Task: estimate the r2SCAN meta-GGA result for Ca4Ga3Ge (space group No. 25).
Answer: calculated Eg 0.0 eV

Q: What does r2SCAN meta-GGA give for LiAuF5 (space group No. 2)?
A: The EFG tensor eigenvalue Vzz for Li is -0.093 ×10²¹ V/m², the ηQ(Li) is 0.33, the magnitude of e²qQ/h at the Li site is 0.090 MHz and the highest ν_NQR(Li) is 0.046 MHz.

Q: What does r2SCAN meta-GGA give for HfZrTiAg (space group No. 99)?
A: The maximum ρλ over the transport axes is 30.6 ×10⁻¹⁶ Ω m².

Q: What does r2SCAN meta-GGA give for Zr8Co2Rh (space group C2/m)?
A: The calculated Eg is 0.0 eV.

Q: What does HSE06 + spin-orbit coupling give for hole carriers in SrAg2SiSe2S2 (space group No. 5)?
A: The Seebeck coefficient at 900 K and a carrier concentration of 1e+18 cm⁻³ is 521 μV/K, the Seebeck coefficient at 900 K and a carrier concentration of 1e+19 cm⁻³ is 325 μV/K and the Seebeck coefficient at 900 K and a carrier concentration of 1e+20 cm⁻³ is 147 μV/K.

Task: estimate the HSE06 hybrid DFT result for monoclinic Na3YCl6 (space group No. 14).
Answer: calculated Eg 6.7 eV

Q: What does r2SCAN meta-GGA give for Mn9Co4Po3 (space group No. 65) (remark: the magnetic order is undecided)?
A: The net magnetic moment μ is 0.0 Bohr magnetons per atom.

Q: What does r2SCAN meta-GGA give for Ag7Ga5 (space group No. 12)?
A: The Ag-4d N(EF) per eV per Ag atom is 0.052, the Ga-4s N(EF) per eV per Ga atom is 0.12 and the Ga-4p N(EF) per eV per Ga atom is 0.35.

Task: estimate the r2SCAN+U result for ZnNiPdF6 (space group No. 163).
Answer: mean atoms-in-molecules (AIM) basin volume for Zn 8.5 Å^3, mean atoms-in-molecules (AIM) basin volume for Ni 8.7 Å^3, mean atoms-in-molecules (AIM) basin volume for Pd 15.0 Å^3 and mean atoms-in-molecules (AIM) basin volume for F 12.8 Å^3

Q: What does GFN1-xTB (tight binding) give for In2B2Al3P7 (space group No. 160)?
A: The lowest optical phonon frequency at Γ (imaginary shown as negative) is 29.12 1/cm.

Task: estimate the r2SCAN+rVV10 result for C9H6EuN3O7 (space group No. 2).
Answer: electron effective mass at 3° from [1−10] 5.0 m_0

Task: estimate the r2SCAN meta-GGA result for Mg3AuN (space group No. 221) (remark: metallic, and in good metals electrons carry most of the heat).
Answer: electronic part of the thermal conductivity at 300 K derived from the electrical resistivity via the W–F law 58 W/(m·K), bulk-to-shear modulus ratio 1.73, speed of sound (longitudinal) 5.15 km/s, shear sound velocity 2.94 km/s, average acoustic velocity 3.27 km/s, Debye temperature TD 393 K and minimum lattice contribution to the thermal conductivity 1.0 W/(m·K)

Task: estimate the DFT (PBEsol) result for NaPtAgGe2 (space group No. 119) (remark: without LO-TO splitting).
Answer: maximum zone-center phonon frequency (no LO-TO splitting) 236 1/cm

Task: estimate the DFT (PBEsol) result for Sr4Hf4O11 (space group Pmm2).
Answer: E_f -3.2 eV atom⁻¹

Task: estimate the r2SCAN+rVV10 result for Hg2BeTe3 (space group Cmc21).
Answer: density 7.34 g/cc, E_compound − E_competing phases 13 meV per atom and cohesive energy (E_coh) 2.38 eV atom⁻¹

Task: estimate the SevenNet-0 (machine-learned potential) result for InGa5P5Sb (space group No. 156).
Answer: lowest optical phonon frequency at Γ (imaginary shown as negative) 30.56 1/cm

Q: What does PBEsol + spin-orbit coupling give for HfZr2C3 (space group P-3m1)?
A: The Tc with μ* = 0.10 is 0.00 K and the Tc with μ* = 0.16 is 0.00 K.

Task: estimate the HSE06 hybrid DFT result for PbIF (space group P4/nmm).
Answer: calculated Eg 2.6 eV

Q: What does r2SCAN+rVV10 with HSE06 band edges give for a substitutional carbon impurity at the phosphorus site in BaMg2P2 (space group No. 164)?
A: The free-to-bound emission linewidth at 300 K (electron capture in charge state 0) is 0.34 eV.

Task: estimate the r2SCAN meta-GGA result for LaSbO4 (space group No. 14).
Answer: electron effective mass at 6° from the c axis 0.52 m_0, electron mass parallel to the b-axis 0.54 m_0 and electron effective mass m* along a direction tilted 6° from the reciprocal axis a* 0.65 m_0

Task: estimate the r2SCAN+U+rVV10 result for CoF2·2H2O (space group No. 2).
Answer: EFG tensor eigenvalue Vzz for Co -10.8 ×10²¹ V/m², ηQ(Co) 0.84, magnitude of e²qQ/h at the Co site 110 MHz, highest ν_NQR(Co) 21.7 MHz, EFG tensor eigenvalue Vzz for O -15.1 ×10²¹ V/m² and ηQ(O) 0.59

Q: What does r2SCAN+rVV10 give for Ag2SiTeS4 (space group No. 1)?
A: The average Bader charge of Ag is 0.44 e, the average Bader charge of Si is 2.64 e, the average Bader charge of Te is 0.66 e and the average Bader charge of S is -1.04 e.

Q: What does HSE06 hybrid DFT give for A15 Mo3Ga (space group Pm-3n)?
A: The calculated Eg is 0.0 eV.
Measurements on it find a band gap of 0 eV (A15, a metal, no gap).

Task: estimate the r2SCAN with HSE06 band edges result for a substitutional carbon impurity at the oxygen site in Sr3GeO5 (space group No. 130) (Wyckoff site 16g, x = 0.08, y = 0.66, z = 0.4).
Answer: (2+/4+) CTL above the VBM 1.71 eV, (2+/4+) CTL below the CBM 2.91 eV, (+/2+) CTL above the VBM 1.90 eV, (+/2+) CTL below the CBM 2.73 eV, (2-/-) CTL above the VBM 3.33 eV and (2-/-) CTL below the CBM 1.30 eV